Computed values

Q: What does r²SCAN give for YTiSb in P4/nmm?
A: The density of states at the Fermi level is 0.62 per eV per atom.

Q: What does r²SCAN give for tetragonal BaNiAuGa₂ intermetallic in P4/nmm?
A: The density of states at the Fermi level is 0.52 per eV per atom.